Simulation summary

CsMnNpCl6 in Imma by r2SCAN+U -> volume of the unit cell 1296 Å³, number of formula units Z 4, volume per atom 36.00 Å³
Y4P2O3 in P-6m2 by MACE-MPA-0 (machine-learned potential) -> unit-cell volume (Z = 1) 166.8 Å³